Compound; Space group; Theory; Result
As2 Cs2 Mg1; P3121; DFT-r2SCAN; "volume of the unit cell (Z = 3) 566.7 Å³; volume per atom 37.78 Å³"
Ca1 O6 Pb1 Ti2; I4mm; DFT-r2SCAN; "volume of the unit cell (Z = 2) 249.4 Å³; volume per atom 12.47 Å³"
Be1 Bi4 Cd1 Ge2; I-4; r2SCAN+SOC; volume of the unit cell (Z = 2) 507.2 Å³
Hf1 N5 Ti4; C2/m; SevenNet-l3i5 (machine-learned potential); "volume of the unit cell 201.1 Å³; number of formula units Z 2; volume per atom 10.06 Å³"
Nb4 Ni4 O24 Sb3 Ta1; P1; r2SCAN+U; "volume of the unit cell 406.8 Å³; number of atoms in the cell 36"
Co1 Ir5; Amm2; DFT-r2SCAN; "volume of the unit cell 165.7 Å³; number of atoms in the cell 12"
In2 N5 Sc3; I4/mmm; DFT-PBE; "volume of the unit cell (20 atoms) 241.9 Å³; volume per atom 12.10 Å³"
Hf1 Si8 Ti3; Amm2; PET-MAD-S 1.6 (machine-learned potential); "volume of the unit cell 351.4 Å³; number of atoms in the cell 24"